| Compound | Space group | Case | Theory | Result |
|---|---|---|---|---|
| cubic Ba2PtHfO6 | Fm-3m, no. 225 | - | r2SCAN | rms displacement along one axis at 298 K (Ba) 0.072 Å; rms displacement along one axis at 298 K (Pt) 0.043 Å; rms displacement along one axis at 298 K (Hf) 0.052 Å; rms displacement along one axis at 298 K (O) 0.079 Å |
| D024 HfPt3 | - | conduction electrons | HSE06 + SOC | highest power factor over relaxation time (300 K) 0.64 ×10¹⁰ W/(m K² s); highest power factor over relaxation time (600 K) 1.7 ×10¹⁰ W/(m K² s); highest power factor over relaxation time (900 K) 2.4 ×10¹⁰ W/(m K² s) |